Computed values

Q: What does RPA on RPBE's orbitals, for r²SCAN+rVV10's lowest face give for MoTaTi (space group #12)?
A: The RPA surface energy is 2.64 J/m^2.